{"formula": "GaAl2N3", "sg": "Cmc21", "xc": "HSE06 with spin-orbit coupling where it matters, over all directions", "effective mass of electrons [m0]": 0.30}
{"formula": "KCdBO₃", "sg": "No. 194", "xc": "r2SCAN", "effective mass of electrons [m0]": 0.48}
{"formula": "AuCrO₄", "sg": "No. 11", "xc": "r²SCAN+U", "effective mass of electrons [m0]": 0.62}
{"formula": "Rb₃ReO₄", "sg": "No. 44", "xc": "r2SCAN", "effective mass of electrons [m0]": 2.18}
{"formula": "AcTh₂GeN₅", "sg": "No. 140", "xc": "r2SCAN", "effective mass of electrons [m0]": 0.92}
{"formula": "CsGaHfCl₆", "sg": "No. 163", "xc": "r²SCAN+rVV10", "effective mass of electrons [m0]": 15.00}
{"formula": "LiCa₂TcN₄", "sg": "No. 31", "xc": "r2SCAN", "effective mass of electrons [m0]": 2.40}
{"formula": "Zn₄InAlO₇", "sg": "No. 194", "case": "under uniaxial strain of -2.4% in the [1-100] direction, other dimensions fixed", "xc": "PBEsol", "effective mass of electrons [m0]": 0.23}
{"formula": "CuMg(SeO3)2", "sg": "C2/m", "xc": "r2SCAN", "effective mass of electrons [m0]": 7.60}
{"formula": "RbRuCl6", "sg": "R-3m", "xc": "r²SCAN+rVV10", "effective mass of electrons [m0]": 22.00}
{"formula": "Rb₂Au₂SeS₅", "sg": "No. 5", "xc": "PBEsol", "effective mass of electrons [m0]": 0.53}
{"formula": "RbAcHgO₃", "sg": "No. 11", "xc": "r2SCAN", "effective mass of electrons [m0]": 0.80}